{"formula": "monoclinic MoO2(10-1) with a hexagonal TaB2(0001) overlayer", "xc": "r²SCAN+rVV10", "work of separation [J m-2]": 3.54, "shortest distance across the interface [Å]": 1.92, "junction contact potential [eV]": 0.104}
{"formula": "HfGeTe", "sg": "P4/nmm", "case": "neutral tellurium vacancy, Te-rich conditions", "xc": "r²SCAN+rVV10", "E_f (unrelaxed) [eV]": 3.73}